According to DFT-PBEsol, Ca6GaInO2 (space group Fm-3m, cubic) (at p = 2 GPa) has an atomic volume of 21.1 Å³/atom. According to r²SCAN+U, Ba3ScPu2O9 (space group P3m1) has an E above hull of 19 meV per atom and a calculated density of 7.59 g cm⁻³. According to DFT-r2SCAN, Ag2Au9Ga4 (space group P-3m1) has a density of states at the Fermi level with spin-orbit coupling of 0.33 per eV per atom. At the r²SCAN and r²SCAN+rVV10 level, P2S6Sn (space group R3, rhombohedral) shows a largest component of the Pockels tensor of 3.17 pm/V, a largest EO figure of merit n³r of 33.9 pm/V and a maximum n³r/ε with ε along the applied field of 6.10 pm/V. According to r²SCAN+U, F11FeNaZr2 (space group C2/m, monoclinic) has a nearest-neighbour Zr–F distance of 1.95 Å, a nearest-neighbour Fe–F distance of 2.02 Å and a nearest-neighbour Na–F distance of 2.20 Å. According to PET-OMat-S (machine-learned potential), LiMgO3Tl (space group Imm2, orthorhombic) (remark: without LO-TO splitting) has a highest optical phonon frequency at Γ of 550 cm⁻¹. At the r²SCAN+U shifted to the HSE06 gap level, Fe6O15Ti4 (space group P-1, triclinic) shows a calculated E_onset − Eg of 0.04 eV, a direct absorption onset at α = 10 μm⁻¹ of 3.19 eV, a direct-transition absorption coefficient α(589 nm) of 1.5 per μm and a maximum theoretical PV efficiency for a 0.5-micrometer-thick absorber (direct absorption only) of 30.1 %. At the r²SCAN+rVV10 level, Cl3InZn (space group Cc, monoclinic) shows an n-type DOS effective mass of 4.7 m0, a Nc at 300 K of 2.6e+20 cm⁻³, a CB1–CB2 separation of 0.06 eV, a mh* of 2.3 m0, an effective hole mass for density of states calculations of 4.7 m0 and a 300 K effective density of valence-band states NV of 2.6e+20 cm⁻³. At the r²SCAN+rVV10 level, Sm2Te5 (space group Cmcm, orthorhombic) shows an imaginary part of the interband dielectric function at 3 eV of 7.9 and an imaginary part of the interband dielectric function at 5 eV of 11. According to DFT-PBEsol, ZrSiC2 (space group P3m1) (+1.5% biaxial strain in the (0001) plane, other dimensions held) has an effective mass of electrons of 0.32 m0. According to DFT-r2SCAN, the (10-14) surface plane of N2TaTi (space group R-3m, rhombohedral) (remark: on (10−14), C next to Ta, H to N and Ta) has a r2SCAN E_act for surface dissociation of CH4 (gas-phase initial state) of 1.12 eV, a dissociation barrier of adsorbed CH4 (r2SCAN) of 1.26 eV and a transition-state energy ETS for dissociative adsorption of CH4 (r²SCAN) of 1.12 eV. At the DFT-r2SCAN level, O6ScY3 (space group R-3, rhombohedral) shows a temperature coefficient of the conduction band edge at 300 K (fixed lattice) of -0.44 meV/K, a zero-point renormalization of the conduction band minimum at fixed lattice parameters of -226 meV and a CBM renormalization at 300 K without thermal expansion of -297 meV. At the DFT-r2SCAN level, NiAuSb2 (space group P-3m1) shows a hyperbolic bandwidth of 0.00 eV and an average interband contribution to Im(ε) in the 800–2500 nm range of 45. According to DFT-r2SCAN, V4CrRu (space group Cmmm) has a spectral position of the reflectivity minimum of 440 nm and a reflectance at the dip of 58 %. At the r²SCAN+rVV10 level, F4Ge2O (space group Cc, monoclinic) shows an E above hull of 121 meV per atom, a cohesive energy of 4.27 eV atom⁻¹ and a calculated density of 3.45 g cm⁻³. At the DFT-r2SCAN level, Ga3Hf3IrNi2 (space group P-62m, hexagonal) shows an EFG asymmetry parameter η at the Hf site of 0.83, a magnitude of CQ(Hf) of 295 MHz, a highest ν_NQR(Hf) of 58.5 MHz, a nickel electric field gradient (Vzz) of 5.89 ×10²¹ V/m² and an EFG asymmetry parameter η at the Ni site of 0.00. According to r²SCAN+rVV10, AlPSe (space group P21/m) has an E above hull of 139 meV per atom, a cohesive energy of 3.91 eV atom⁻¹ and a calculated density of 3.03 g cm⁻³. At the DFT-r2SCAN level, Al2Mg2Zn (space group P4/mbm, tetragonal) shows an atomic volume of 19.1 Å³/atom. According to GFN1-xTB (tight binding), PbTe2 (space group I4/mcm, tetragonal) (sheared by +2.25% between the [110] and [001] axes) (remark: without LO-TO splitting) has a highest optical phonon frequency at Γ of 224 cm⁻¹. According to DFT-HSE06, CuAlSe2 (110) on top of Ga2AsP (100) [zincblende (110)] (remark: not checked against measurements) has a ΔEv (CuAlSe2 relative to Ga2AsP) of -0.40 eV and a ΔEc (CuAlSe2 relative to Ga2AsP) of 0.14 eV. At the DFT-r2SCAN level, DyFe4Al8 (space group I4/mmm) shows an average Bader volume of Dy of 16.1 Å3, an average Bader volume of Fe of 20.1 Å3 and an average Bader volume of Al of 11.6 Å3. According to DD-r²SCANH, Ca3AsBrCl2 (space group P4/mmm) (on the lattice of Ca3SbBrCl2) has a calculated minimum direct band gap of 3.689 eV. According to DFT-r2SCAN, GaNi4Pt2 (space group P1, triclinic) has a N(EF) of 0.74 per eV per atom. According to r²SCAN + spin-orbit coupling, ScVAu4 (space group P4/mmm) has a mL(V) with spins along the a direction of -0.042 Bohr magnetons.